Calculated properties

FeMo3O6 (R3, no. 146), start: HSE06 by spin-polarised G₀W₀@HSE06 (with r2SCAN+U's spin-orbit coupling added) => band gap by G0W0 from HSE06 with spin-orbit coupling 1.71 eV, splitting of the conduction edge between the spins by G0W0 from HSE06 with spin-orbit coupling 0.00 eV, margin from the conduction edge up to the lowest empty d level by G0W0 from HSE06 with spin-orbit coupling 0.00 eV